Calculated properties

Within HSE06 with spin-orbit coupling where it matters, at 300 K, rhombohedral AgBiSe2 (R-3m) is found to have a hole density-of-states effective mass (HSE06) of 1.26 m_0 and a m*_DOS,e (HSE06) of 0.31 m_0.